Simulation summary

1. SrPd4CuSn2 (R-3m): r²SCAN unscreened Drude plasma energy 5.56 eV, minimum Drude plasma frequency over polarization directions 3.64 eV, lowest-energy plasmon 11.68 eV, LSPR quality factor −ε′/ε″ (λ = 633 nm) 0.57, solar absorptance α<sub>s</sub> (opaque) 34 %, luminous transmittance T<sub>lum</sub> for a 10 nm thin film 41 %
2. AgCu2IrCl8 (P-1): r²SCAN+U 3p-projected electron count per Cl site in the occupied bands 5.4, Cl 3p-band center vs. E<sub>F</sub> (occupied states) -3.25 eV